Computed values

With r2SCAN, we obtain for PbHf(AsO₄)₂ (space group No. 12) a Pb 6s orbital occupancy per atom of 1.9, a Pb 6s-band center vs. VBM (occupied states) of -4.96 eV, a Pb 6p orbital occupancy per atom of 0.7, a Pb 6p-band center vs. VBM (occupied states) of -2.84 eV, a Hf 5d orbital occupancy per atom of 1.7 and a Hf 5d-band center vs. VBM (occupied states) of -3.74 eV.

Calculations on Hf₂ZrGeO₈ (space group No. 121) with r2SCAN yield a Hf 5d orbital occupancy per atom of 1.7, a Hf 5d-band center vs. VBM (occupied states) of -3.24 eV, a Zr 4d orbital occupancy per atom of 1.7, a Zr 4d-band center vs. VBM (occupied states) of -3.40 eV, a Ge 4s orbital occupancy per atom of 0.6 and a Ge 4s-band center vs. VBM (occupied states) of -7.09 eV.

Calculations on terbium gold antimonide (Tb₅Au₂Sb) (space group No. 140) with r2SCAN yield a Tb 5d orbital occupancy per atom of 2.2, a mean energy of the filled terbium 5d states measured from the Fermi level of -1.91 eV, an Au 5d orbital occupancy per atom of 9.5, a mean energy of the filled gold 5d states measured from the Fermi level of -5.21 eV, a Sb 5s orbital occupancy per atom of 1.5 and a mean energy of the filled antimony 5s states measured from the Fermi level of -9.78 eV.

Calculations on bismuth magnesium vanadium oxide (Bi₂MgVO₆) (space group No. 14) with r²SCAN+U yield an O 2p orbital occupancy per atom of 5.1 and an O 2p-band center vs. VBM (occupied states) of -3.51 eV.

Calculations on ordered NiGe₀.₁₂₅Si₀.₈₇₅ (space group No. 2) with r2SCAN yield a Si 3p orbital occupancy per atom of 2.9 and a mean energy of the filled silicon 3p states measured from the Fermi level of -4.70 eV.

Calculations on the Fe-Pt-Ga compound Fe₃Pt₄Ga (space group No. 47) with r2SCAN yield a Fe 3d orbital occupancy per atom of 6.5, a mean energy of the filled iron 3d states measured from the Fermi level of -3.50 eV, a Pt 5d orbital occupancy per atom of 9.0, a mean energy of the filled platinum 5d states measured from the Fermi level of -3.94 eV, a Ga 4s orbital occupancy per atom of 1.3 and a mean energy of the filled gallium 4s states measured from the Fermi level of -7.38 eV.

With r2SCAN, we obtain for the Ca-Rh-Pd-Ga compound CaRhPd₂Ga₄ (space group No. 166) a Ga 4p orbital occupancy per atom of 2.2 and a mean energy of the filled gallium 4p states measured from the Fermi level of -3.42 eV.

With r2SCAN, we obtain for Sr₂Pd₄Ge₃As (space group No. 115) an As 4s orbital occupancy per atom of 1.7, a mean energy of the filled arsenic 4s states measured from the Fermi level of -11.24 eV, an As 4p orbital occupancy per atom of 3.8 and a mean energy of the filled arsenic 4p states measured from the Fermi level of -3.47 eV.

Calculations on Hf₄PN₃ (space group No. 194) with r2SCAN yield a Hf 5d orbital occupancy per atom of 2.6, a mean energy of the filled hafnium 5d states measured from the Fermi level of -4.23 eV, a P 3p orbital occupancy per atom of 3.7, a mean energy of the filled phosphorus 3p states measured from the Fermi level of -3.85 eV, a N 2p orbital occupancy per atom of 4.1 and a mean energy of the filled nitrogen 2p states measured from the Fermi level of -5.85 eV.

With r²SCAN+rVV10, we obtain for sodium uranium telluride (Na₂UTe₃) (space group No. 12) a U 6d orbital occupancy per atom of 2.4, a U 5f orbital occupancy per atom of 2.9, a mean energy of the filled uranium 5f states measured from the Fermi level of -0.85 eV, a Te 5s orbital occupancy per atom of 1.7, a mean energy of the filled tellurium 5s states measured from the Fermi level of -10.57 eV and a Te 5p orbital occupancy per atom of 4.6.

Calculations on lanthanum palladium silver silicide (La₂Pd₄AgSi₃) (space group No. 115) with r2SCAN yield a La 5d orbital occupancy per atom of 2.1, a mean energy of the filled lanthanum 5d states measured from the Fermi level of -2.57 eV, a La 4f orbital occupancy per atom of 0.2, a mean energy of the filled lanthanum 4f states measured from the Fermi level of -2.11 eV, a Pd 4d orbital occupancy per atom of 9.2 and a mean energy of the filled palladium 4d states measured from the Fermi level of -3.65 eV.

With r2SCAN, we obtain for barium plutonium nitride (Ba₄PuN₅) (space group No. 79) a N 2p orbital occupancy per atom of 4.1 and a N 2p-band center vs. VBM (occupied states) of -1.83 eV.

With r2SCAN, we obtain for Zr3Sb (space group I-4) a Zr 4d orbital occupancy per atom of 3.1, a mean energy of the filled zirconium 4d states measured from the Fermi level of -1.44 eV, a Sb 5s orbital occupancy per atom of 1.4, a mean energy of the filled antimony 5s states measured from the Fermi level of -10.29 eV, a Sb 5p orbital occupancy per atom of 3.6 and a mean energy of the filled antimony 5p states measured from the Fermi level of -3.72 eV.

With r2SCAN, we obtain for strontium manganese platinum antimonide (Sr₂MnPt₃Sb₄) (space group No. 115) a Mn 3d orbital occupancy per atom of 5.5, a mean energy of the filled manganese 3d states measured from the Fermi level of -3.45 eV, a Pt 5d orbital occupancy per atom of 9.2, a mean energy of the filled platinum 5d states measured from the Fermi level of -3.55 eV, a Sb 5s orbital occupancy per atom of 1.7 and a mean energy of the filled antimony 5s states measured from the Fermi level of -9.89 eV.

With r²SCAN+rVV10, we obtain for La₅As₄Te (space group No. 71) a La 5d orbital occupancy per atom of 1.9, a La 4f orbital occupancy per atom of 0.2, a mean energy of the filled lanthanum 4f states measured from the Fermi level of -2.04 eV, an As 4s orbital occupancy per atom of 1.5, a mean energy of the filled arsenic 4s states measured from the Fermi level of -10.27 eV and an As 4p orbital occupancy per atom of 3.8.

Calculations on C₁₂H₁₁Cl₂HgNOS (space group No. 2) with r²SCAN+rVV10 yield a N 2p orbital occupancy per atom of 2.4, a N 2p-band center vs. VBM (occupied states) of -6.74 eV, a H 1s orbital occupancy per atom of 0.7, a H 1s-band center vs. VBM (occupied states) of -5.82 eV, a Hg 5d orbital occupancy per atom of 9.9 and a Hg 5d-band center vs. VBM (occupied states) of -6.05 eV.

Calculations on ErAu3Al7 (space group R-3c) with r2SCAN yield an Er 5d orbital occupancy per atom of 2.3, a mean energy of the filled erbium 5d states measured from the Fermi level of -2.57 eV, an Au 5d orbital occupancy per atom of 9.5, a mean energy of the filled gold 5d states measured from the Fermi level of -6.19 eV, an Al 3p orbital occupancy per atom of 2.3 and a mean energy of the filled aluminum 3p states measured from the Fermi level of -3.89 eV.

Calculations on palladium bismuth arsenide (Pd₃BiAs) (space group No. 71) with r2SCAN yield a Pd 4d orbital occupancy per atom of 9.2, a mean energy of the filled palladium 4d states measured from the Fermi level of -3.27 eV, a Bi 6s orbital occupancy per atom of 1.8, a mean energy of the filled bismuth 6s states measured from the Fermi level of -11.07 eV, a Bi 6p orbital occupancy per atom of 3.1 and a mean energy of the filled bismuth 6p states measured from the Fermi level of -3.25 eV.

Calculations on scandium indium nitride (Sc₄InN₃) (space group No. 194) with r2SCAN yield a N 2p orbital occupancy per atom of 4.2 and a mean energy of the filled nitrogen 2p states measured from the Fermi level of -4.01 eV.

Calculations on the La-Ag-In compound La₈AgIn₂ (space group No. 71) with r2SCAN yield an In 5s orbital occupancy per atom of 1.1, a mean energy of the filled indium 5s states measured from the Fermi level of -5.39 eV, an In 5p orbital occupancy per atom of 2.0 and a mean energy of the filled indium 5p states measured from the Fermi level of -1.46 eV.

With r²SCAN+rVV10, we obtain for C₁₈H₁₉BrO₂ (space group No. 4) a Br 4p orbital occupancy per atom of 5.1 and a Br 4p-band center vs. VBM (occupied states) of -2.44 eV.

Calculations on scandium hafnium zinc nitride (Sc₂HfZnN) (space group No. 123) with r2SCAN yield a N 2p orbital occupancy per atom of 4.2 and a mean energy of the filled nitrogen 2p states measured from the Fermi level of -4.90 eV.

With r²SCAN+U, we obtain for Sr₄CaYCu₄Co₂O₁₄ (space group No. 12) an Y 4d orbital occupancy per atom of 1.2, a mean energy of the filled yttrium 4d states measured from the Fermi level of -3.17 eV, a Cu 3d orbital occupancy per atom of 9.2, a mean energy of the filled copper 3d states measured from the Fermi level of -3.76 eV, a Co 3d orbital occupancy per atom of 6.9 and a mean energy of the filled cobalt 3d states measured from the Fermi level of -4.42 eV.

Calculations on the Ba-Au compound Ba₈Au₃ (space group No. 148) with r2SCAN yield a Ba 5p orbital occupancy per atom of 6.0, a mean energy of the filled barium 5p states measured from the Fermi level of -14.65 eV, an Au 5d orbital occupancy per atom of 9.8 and a mean energy of the filled gold 5d states measured from the Fermi level of -4.74 eV.

Calculations on Sn₂Sb₂Te₅ (space group No. 164) with r²SCAN+rVV10 yield a Te 5s orbital occupancy per atom of 1.8, a Te 5s-band center vs. VBM (occupied states) of -11.55 eV, a Te 5p orbital occupancy per atom of 4.3 and a Te 5p-band center vs. VBM (occupied states) of -3.04 eV.

Calculations on the Mg-Zr-Rh compound MgZr₂Rh₂ (space group No. 127) with r2SCAN yield a Zr 4d orbital occupancy per atom of 3.1, a mean energy of the filled zirconium 4d states measured from the Fermi level of -2.44 eV, a Rh 4d orbital occupancy per atom of 8.4 and a mean energy of the filled rhodium 4d states measured from the Fermi level of -2.90 eV.

Calculations on C₅H₄NO₃PSn (space group No. 14) with r²SCAN+rVV10 yield a N 2p orbital occupancy per atom of 3.6, a N 2p-band center vs. VBM (occupied states) of -4.63 eV, a H 1s orbital occupancy per atom of 0.7, a H 1s-band center vs. VBM (occupied states) of -6.42 eV, a Sn 5s orbital occupancy per atom of 1.7 and a Sn 5s-band center vs. VBM (occupied states) of -3.19 eV.

Calculations on K₄Na₂Si₆O₁₅ (space group No. 15) with r2SCAN yield a K 3p orbital occupancy per atom of 6.0, a K 3p-band center vs. VBM (occupied states) of -11.34 eV, a Si 3p orbital occupancy per atom of 0.9, a Si 3p-band center vs. VBM (occupied states) of -4.41 eV, an O 2p orbital occupancy per atom of 5.2 and an O 2p-band center vs. VBM (occupied states) of -2.46 eV.

Calculations on the La-Zn-Sn compound La₅Zn₂Sn₅ (space group No. 12) with r2SCAN yield a Sn 5s orbital occupancy per atom of 1.4, a mean energy of the filled tin 5s states measured from the Fermi level of -7.20 eV, a Sn 5p orbital occupancy per atom of 3.0 and a mean energy of the filled tin 5p states measured from the Fermi level of -1.86 eV.

With r²SCAN+rVV10, we obtain for CeHg2I8 (space group C2/m) a Ce 5d orbital occupancy per atom of 2.1, a Ce 4f orbital occupancy per atom of 1.1, a Ce 4f-band center vs. VBM (occupied states) of -1.00 eV, a Hg 5d orbital occupancy per atom of 10, a Hg 5d-band center vs. VBM (occupied states) of -6.38 eV and an I 5p orbital occupancy per atom of 5.3.

With r2SCAN, we obtain for Y5Fe2Zn (space group I4/mcm) an Y 4d orbital occupancy per atom of 2.2, a mean energy of the filled yttrium 4d states measured from the Fermi level of -1.36 eV, a Fe 3d orbital occupancy per atom of 6.8, a mean energy of the filled iron 3d states measured from the Fermi level of -2.32 eV, a Zn 3d orbital occupancy per atom of 9.9 and a mean energy of the filled zinc 3d states measured from the Fermi level of -7.00 eV.

With r²SCAN+rVV10, we obtain for rhodium titanium telluride (RhTiTe₄) (space group No. 12) a Te 5p orbital occupancy per atom of 4.2 and a mean energy of the filled tellurium 5p states measured from the Fermi level of -2.97 eV.